Computed values

Calculations on SnCe3La3Mg (P-4m2) with GGA-PBEsol (remark: doubtful: the cell and its end members may not have kept one structure) yield a mixing energy relative to MgLa6Sn and MgCe6Sn in the P4/mmm structure of 49.73 meV atom⁻¹.